| Crystal | Symmetry | Case | Theory | Remark | Result | experiment |
|---|---|---|---|---|---|---|
| delafossite AgLuO2 | R-3m, no. 166 | at a temperature of 300 K | DFT-r2SCAN | - | median phonon mean free path for heat conduction 45 nm; median group velocity of heat-carrying phonons 2.5 km/s; median phonon lifetime (heat-carrying modes) 16 ps | - |
| triclinic ordered NiGe0.125Si0.875 | P-1, no. 2 | - | DFT-r2SCAN | - | elastic stiffness constant C45 11.7 GPa; elastic stiffness constant C46 0.7 GPa; elastic stiffness constant C56 -0.4 GPa | - |
| cubic B6Ba8EuN12 | Pm-3m, no. 221 | - | r2SCAN+SOC | - | orbital moment of Eu for a-axis magnetisation -0.074 Bohr magnetons | - |
| alumotantite (aluminum tantalate) | - | - | DFT-r2SCAN | - | energy of the self-trapped electron level below the conduction band edge 0.91 eV; self-trapping energy EST for electrons 0.25 eV | - |
| hexagonal As2CuZr6 | P-62m, no. 189 | - | DFT-r2SCAN | metallic, and in good metals electrons carry most of the heat | bulk/shear modulus ratio 1.78; speed of sound (longitudinal) 5.59 km/s; speed of sound (transverse waves) 3.17 km/s; Debye velocity 3.52 km/s; Debye temperature 388 K; glass limit of κ_lat 0.91 W/m·K | - |
| hcp Ar | P63/mmc | at 4 GPa | HSE06+D3 | - | dilatation ΔV/V -35.81 % | - |
| Mn2VO9 | P21 | - | DFT-HSE06 | - | maximum absolute site-projected moment within Mn spheres 0.84 Bohr magnetons; maximum absolute site-projected moment within O spheres 0.11 Bohr magnetons | - |
| monoclinic Rb2Sc2Te6U | C2/m, no. 12 | - | r2SCAN+rVV10 | - | E_above_hull 18 meV atom⁻¹; atomisation energy per atom 4.17 eV/atom; volumetric mass density 5.11 g cm⁻³ | - |
| monoclinic FrNaO4S | P21/m, no. 11 | - | DFT-r2SCAN | - | conduction-band effective mass 0.46 mₑ | - |
| Ti4TaBi2 | I4/mcm | - | DFT-r2SCAN | - | calculated band gap 0.00 eV | - |
| tetragonal AgAsGa2Se2 | I-4m2, no. 119 | - | r2SCAN+SOC | The undoped crystal's own electrons and holes change the coefficient by 10 μV/K or more up to 10¹⁹ per cm³ at 600 K and up to 10¹⁹ at 900 K, and the second set's often at heavier doping and lower temperature too. Those values, of which some even have their sign reversed, hang on the gap, and on giving electrons and holes the same relaxation time. r2SCAN usually makes a gap too narrow. HSE06 gives these bands a gap of 0.84 eV | undoped electrical conductivity over relaxation time at 300 K 0.0014 ×10¹⁸ per Ω m s; undoped electrical conductivity over relaxation time at 600 K 0.12 ×10¹⁸ per Ω m s; undoped electrical conductivity over relaxation time at 900 K 0.69 ×10¹⁸ per Ω m s | - |
| CoZnGe | P42/mmc | - | DFT-r2SCAN | - | magnetic moment 0.07 μ_B/atom | - |
| monoclinic BiFO4S | C2/m, no. 12 | conduction-band electrons | HSE06+SOC | - | peak relaxation-time-normalized power factor at 300 K 9.7 ×10¹⁰ W/(m K² s); peak relaxation-time-normalized power factor at 600 K 21 ×10¹⁰ W/(m K² s); peak relaxation-time-normalized power factor at 900 K 32 ×10¹⁰ W/(m K² s) | - |
| monoclinic Hg3Li6Tl | P21/m, no. 11 | - | DFT-r2SCAN | - | volumetric mass density 7.83 g cm⁻³; formation energy with respect to competing phases 4 meV atom⁻¹; atomisation energy per atom 1.62 eV/atom; DOS at the Fermi level 0.28 per eV per atom | - |
| orthorhombic calcium orthostannate | Pbam, no. 55 | - | DFT (LDA) | - | calculated band gap 2.81 eV | band gap 5.05 eV |
| AlAs(111)A covered by Rb2O(111) | - | - | r2SCAN+rVV10 | - | work of separation W_sep 0.350 J/m²; shortest interatomic distance across the interface 3.46 Å; interface dipole (ID) -1.88 eV | - |
| NbIrCuAl | P-43m | - | DFT-PBEsol | - | volume per atom 14.7 Å³ per atom | - |
| ZnSnSb2(110) covered by ScPdSb(110) | - | - | r2SCAN+rVV10 | - | work of separation W_sep 1.84 J/m²; shortest interatomic distance across the interface 2.68 Å; interface dipole (ID) -0.18 eV | - |
| orthorhombic C2LaNaO6 | Pmc21, no. 26 | at a temperature of 300 K | DFT-r2SCAN | - | median group velocity of heat-carrying phonons 2.6 km/s | - |
| monoclinic FTeTl2 | C2/m, no. 12 | - | r2SCAN+rVV10 | - | nearest-neighbour bond length d(Tl–F) 2.45 Å; Te–Te nearest-neighbor distance 2.80 Å | - |
| wurtzite ZnO | P63mc | Au on Zn's site | DFT-HSE06 | - | E(+1/0) - E_VBM 0.51 eV; E_CBM - E(+1/0) 2.02 eV; E(0/−1) - E_VBM 1.55 eV; E_CBM - E(0/−1) 0.98 eV | ZnO (P63mc): defect level above the valence band 0.45 eV (for Au, acceptor, photoluminescence), defect level above the valence band 450 meV, or 0.45 eV (for Au, acceptor, approximate) |
| Rb3AuGe4 | Pmmn | temperature: 300 | Boltzmann equation in r2SCAN | - | r2SCAN BTE lattice thermal conductivity at 300 K, averaged over x, y and z 0.54 W/m·K; smallest principal value of the lattice thermal conductivity tensor at 300 K from the Boltzmann transport equation with r²SCAN 0.36 W/m·K; lattice thermal conductivity anisotropy ratio κ_max/κ_min at 300 K (BTE, r2SCAN) 2.20; r2SCAN Boltzmann-equation mean phonon linewidth relative to frequency at 300 K 6.30 %; wave-like tunneling fraction of the lattice thermal conductivity at 300 K from the Boltzmann transport equation with r2SCAN 17.00 % | - |
| tetragonal AuGa4La5 | P4/mmm, no. 123 | - | DFT-r2SCAN | - | width of the hyperbolic region 0.00 eV; avg. Im ε_inter for λ from 800 to 2500 nm 43 | - |
| Cr2Ni5Rh2 | P-1 | - | DFT-r2SCAN | - | calculated band gap 0.00 eV | - |
| tetragonal MnP2RuY | I-4m2, no. 119 | - | DFT-r2SCAN | - | electric field gradient Vzz at Ru 3.63 ×10²¹ V/m²; EFG asymmetry parameter η at the Ru site 0.11; size of the Ru NMR quadrupolar coupling CQ 40.3 MHz; highest ν_NQR(Ru) 12.1 MHz; electric field gradient Vzz at P 5.72 ×10²¹ V/m²; EFG asymmetry parameter η at the P site 0.27 | - |
| tetragonal Cr2FeIr9 | P4/mmm, no. 123 | - | DFT-r2SCAN | - | volume per atom 13.8 Å³ per atom | - |
| monolayer MoSi2N4 on Al(100) | - | - | r2SCAN+rVV10 | - | work per unit area to rigidly separate the interface 0.282 J/m²; sheet-to-surface distance 3.633 Å; WF of the contact 4.466 eV; E_vac(with sheet) − E_vac(without sheet) -0.290 eV | - |
| Ca4MgF10 | I4/m | - | r2SCAN shifted to the HSE06 gap | - | photon energy hν at the 1 per micron onset of direct absorption 9.49 eV; calculated optical absorption onset relative to Eg 0.35 eV; photon energy hν at the 10 per micron onset of direct absorption 9.93 eV; direct absorption coefficient at 589 nm 0.00 per μm; ideal solar conversion efficiency of a 0.5 micron thick PV cell without phonon-assisted absorption 0.0 % | - |
| Li4Pt3O8 | R-3m | - | DFT-r2SCAN | - | mh* (ab plane) 7.1 mₑ; hole mass parallel to the c-axis 4.0 mₑ | - |
| monoclinic Ag2Al2SeTe3 | C2, no. 5 | - | DFT-HSE06 | - | optical dielectric constant 6.89; refractive index 2.62; optical anisotropy Δn 0.038; below-bandgap Fresnel reflectance 0.201; electronic contribution to the polarizability 36.3 Å³ per formula unit | - |
| tetragonal CrPt3Si4Y2 | P-4m2, no. 115 | - | DFT-r2SCAN | - | volumetric mass density 9.028 g cm⁻³; ⟨dNN⟩ 2.567 Å; a-axis length 4.079 Å; lattice parameter c 10.25 Å; mean Cr-site bond distance (CN = 4) 2.483 Å | - |
| rhombohedral NaPaSe2 | R-3m, no. 166 | - | r2SCAN+rVV10 | - | electric field gradient Vzz at Na -0.15 ×10²¹ V/m²; EFG asymmetry parameter η at the Na site 0.11; size of the Na NMR quadrupolar coupling CQ 0.366 MHz; highest ν_NQR(Na) 0.183 MHz; electric field gradient Vzz at Se 0.94 ×10²¹ V/m²; EFG asymmetry parameter η at the Se site 0.67 | - |